Simulation summary

BaInSr2 (Immm) was studied in DFT-r2SCAN, where its reflectivity at 450 nm equals 43 %, its reflectivity at 550 nm equals 50 %, its reflectivity at 633 nm equals 56 % and its reflectivity at 650 nm equals 57 %.
Within DFT-HSE06, N on O's site next to Nb on Sn's site in rutile SnO2 (P42/mnm) is found to have a metastable (2+/1+) charge transition level above the VBM of 0.54 eV and a metastable (2+/1+) charge transition level below the CBM of 2.30 eV.
Within DFT-r2SCAN, Au4Ba2SnZn3 (P-4m2) is found to have a L* value of 85, an a* coordinate in CIELAB color space of 0.00, a b* of 0.00 and a chroma C* of 1.
The point defect Zr_i in O12Y4Zr3 (P-1) was studied in r2SCAN with HSE06 band edges, where its zero-phonon line for hole capture in charge state +3 equals 3.61 eV, its relaxation energy for hole capture in charge state +3 equals 0.94 eV, its average phonon energy ⟨ħω⟩ for hole trapping at a defect of charge +3 equals 63 meV, its lower limit of the Huang-Rhys parameter for hole capture at q = +3 equals 15.0, its classical energy barrier for hole capture by multiphonon emission at charge +3 equals 1.90 eV and its PL band maximum ħω_max for radiative capture of a VBM hole in charge state +3 equals 2.67 eV.
BiNiSe (P2_13) was studied in DFT-r2SCAN, where its mean linear CTE at room temperature equals 12.3 ppm/°C, its mean coefficient of linear thermal expansion from 300 to 1000 K equals 12.9 ppm/°C, its fully quasi-harmonic thermal expansion coefficient at room temperature equals 13.2 ppm/°C, its electronic contribution to the CTE equals 0.1 ppm/°C, its thermodynamic Gruneisen parameter (300 K) equals 1.62 and its thermal pressure slope αV·KT at room temperature equals 3.3 MPa/K.
Ba5InZn4 (P4/mmm) was studied in DFT-r2SCAN, where its elastic stiffness constant C11 equals 39.1 GPa, its elastic stiffness constant C12 equals 14.4 GPa, its elastic stiffness constant C13 equals 15.7 GPa, its elastic stiffness constant C33 equals 39.9 GPa, its elastic stiffness constant C44 equals 18.9 GPa and its elastic stiffness constant C66 equals 19.1 GPa.
Ca2YHfSb4 (P2/m) was studied in r2SCAN+rVV10, where its volume-specific absorption cross-section σ_abs/V of a small sphere in H₂O (400–700 nm) equals 18 μm²/μm³ and its volume-specific absorption cross-section σ_abs/V of a small sphere in H₂O (700–1350 nm) equals 7.4 μm²/μm³.
the Cu4Si4Zr3(100) surface (Immm) (outermost layer Cu4Si4Zr3, subsurface Cu4Si4Zr3) was studied in DFT-r2SCAN, where its Δz of surface Si (positive away from the slab center) equals 0.10 angstrom and its Δz of surface Cu (positive away from the slab center) equals -0.04 angstrom.
Ca2Ni3RhSb4 (P-4m2) was studied in DFT-r2SCAN, where its Ca-3d N(EF) per eV per Ca atom equals 0.35, its Ni-3d N(EF) per eV per Ni atom equals 0.70, its Rh-4d N(EF) per eV per Rh atom equals 1.04, its Sb-5s N(EF) per eV per Sb atom equals 0.072 and its Sb-5p N(EF) per eV per Sb atom equals 0.43.
The 237Np Mössbauer spectrum of Cs2RbNpCl6 (P21/c) was studied in DFT-r2SCAN, where its Np isomer shift δ (vs. NpAl2) equals 30 mm/s.
Within PET-OMAD-S (machine-learned potential), BeMgP4Sn2 (I-4) is found to have a lowest optical-branch frequency at the BZ center (negative for an imaginary mode) of 86.49 1/cm.
Au3Pt2Sr (P6/mmm) was studied in DFT-r2SCAN, where its unscreened Drude plasma frequency ħω_p equals 5.07 eV, its minimum unscreened plasma energy over polarizations equals 4.77 eV, its negative of the ratio of the real to the imaginary part of the permittivity at 633 nm equals 0.31, its solar absorptance of an opaque sample equals 41 %, its visible transmittance T_vis at a film thickness of 10 nm equals 31 % and its bandwidth of hyperbolic dispersion equals 0.00 eV.
the Ru2Si2Sm(001) surface (I4/mmm) was studied in DFT-r2SCAN, where its surface energy σ equals 1.56 J/m^2.
Within GW (G0W0 from HSE06), AlMg2O6V (R3) is found to have a calculated smallest valence-to-conduction band gap at the same k-point of 4.451 eV.
AlIn2O4 (C2/m) was studied in DFT-r2SCAN, where its calculated band gap Eg equals 2.29 eV.
Within DFT-r2SCAN, Al3Ge3Hf2 (P-4m2) is found to have a maximum ρλ over the transport axes of 15.7 ×10⁻¹⁶ Ω m².